Computed values

monoclinic uranyl molybdate (space group P2$_{1}$/c) | Boltzmann equation in the hybrid HSE06 (remark: relaxed again to a b axis 9% longer than its try's) | off-diagonal share of the lattice thermal conductivity at 300 K in an HSE06 BTE calculation: 53.39 % | κ$_{L}$ anisotropy (max/min) at 300 K from the HSE06 phonon BTE: 2.27 | κ$_{L}$ along the lowest-κ$_{L}$ direction (HSE06, 300 K): 0.442 W m-1 K-1 | average phonon broadening relative to mode frequency at 300 K from the BTE with the HSE06 hybrid functional: 7.02 % | direction-averaged lattice thermal conductivity κ$_{lat}$ at 300 K from the HSE06 phonon BTE: 0.72 W m-1 K-1
cubic Ni$_{2}$GaO$_{4}$ (space group Fd-3m) | r²SCAN | total magnetic moment per atom: 0.43 μ_B/atom
trigonal RbSc$_{2}$SnO$_{2}$(0001) surface (space group P-3m1) | r²SCAN | E$_{surf}$: 0.47 J/m²
BiAlTeO6 (space group P-31c), electrons | r²SCAN+SOC | peak relaxation-time-normalized power factor at 300 K with S at least 100 μV K⁻¹ in absolute value: 2.8 ×10¹⁰ W/(m K² s) | peak relaxation-time-normalized power factor at 600 K with S at least 100 μV K⁻¹ in absolute value: 17 ×10¹⁰ W/(m K² s)
Sr2Ru2Ga3 (space group C2/m) | r²SCAN | CIE L*: 75 | colour parameter a*: 2 | CIELAB b* (+ yellow, − blue): 8 | colour coordinate C* (CIELAB): 9
triclinic C$_{13}$H$_{19}$NO$_{2}$ (space group P-1) | r²SCAN+rVV10 | atomic volume: 8.0 Å³/atom
Sr4Bi2O9 (space group P21/c) | r²SCAN | distance to the convex hull: 0.0 meV/atom | atomization energy per atom: 4.69 eV per atom | calculated density: 6.55 g/cc | formation energy with SOC: -2.145 eV per atom
tetragonal HfMgTi$_{2}$P$_{2}$ (space group I4mm) | GGA-PBEsol (remark: without LO-TO splitting) | ω$_{max}$(Γ): 338 1/cm
rhombohedral Th$_{2}$PbC (space group R-3m), element: Pb | r²SCAN, harmonic | r2SCAN frequency of the lowest optical mode at Γ (negative values denote imaginary frequencies): 49 1/cm | max. phonon frequency at q = 0 (r2SCAN, without NAC): 382 1/cm | lowest phonon frequency at cell-doubling wave vectors from r2SCAN (negative values denote imaginary modes): 28 1/cm | largest imaginary phonon frequency (r2SCAN, given as negative, 0 if none): 0 1/cm | highest phonon frequency calculated with r2SCAN: 397 1/cm | centre of gravity of the r²SCAN vibrational density of states: 154 1/cm
Ni2In-type dicobalt germanide | PBEsol+DMFT at 600 K with a fixed double counting | DMFT magnetic-ion character of the band-edge states (lesser of the two edge values, 0 if there is no gap or a broad band defines it): 0.00 %
theta-TaN (space group P-6m2), at 600 K | r²SCAN (remark: metallic, and in good metals electrons carry most of the heat; the lattice part leaves out scattering by electrons, so may be too high) | phonon thermal conductivity (κ$_{ph}$): 300 W m-1 K-1 | κ$_{L}$ (isotopically pure): 300 W m-1 K-1 | lattice thermal conductivity at a grain size of 100 nm: 75 W m-1 K-1 | lattice contribution to the thermal diffusivity: 85 mm²/s | volumetric heat capacity at constant volume: 3.54 MJ/(m³ K) | heat-capacity-weighted relative anharmonic linewidth (% of phonon frequency): 0.17
Rb3WO3F3 (space group R3) | r²SCAN+D3(BJ) | orientationally averaged electronic relative permittivity ε$_{r}$,∞: 2.410 | static refractive index n(0) averaged over directions: 1.552 | birefringence (n$_{e}$ − n$_{o}$): -0.058
rhombohedral barium carbodiimide (space group R-3c), p-type carriers | r²SCAN+SOC | Seebeck coefficient S at T = 300 K and doping concentration 1e+18 cm⁻³: 723 μV/K | Seebeck coefficient S at T = 300 K and doping concentration 1e+19 cm⁻³: 525 μV/K | Seebeck coefficient S at T = 300 K and doping concentration 1e+20 cm⁻³: 328 μV/K | Seebeck coefficient S at T = 300 K and doping concentration 1e+21 cm⁻³: 138 μV/K
monoclinic ScRhP (space group P2$_{1}$/m) | r²SCAN | N_3d(E$_{F}$) of Sc in states/(eV·Sc atom): 0.49 | N_4d(E$_{F}$) of Rh in states/(eV·Rh atom): 0.71 | N_3p(E$_{F}$) of P in states/(eV·P atom): 0.30
CsRbAgAs (space group P21/m) | r²SCAN | atomic volume: 35.1 Å³/atom
monoclinic La$_{6}$As$_{3}$PSe$_{2}$ (space group C2/m) | r²SCAN+rVV10 | 46 component of the elastic stiffness tensor in Voigt notation: -10.3 GPa